First-principles data

DFT-r2SCAN predicts that PaOsGe [Pnma] has a volume of 18.7 Å³ per atom.

rVV10 predicts that Hf4TiS6Se4 [P3m1] has a volume of 23.3 Å³ per atom.

DFT-r2SCAN predicts that TiRh2Ir [P4/mmm] has a volume of 14.1 Å³ per atom.

r2SCAN+U+rVV10 gives Fe3O3(PO4)·3H2O [P1] a volume of 10.3 Å³ per atom.